Simulation summary

V7Sb3O24 in P1 by r²SCAN+U -> magnetic moment per atom 0.06 Bohr magnetons per atom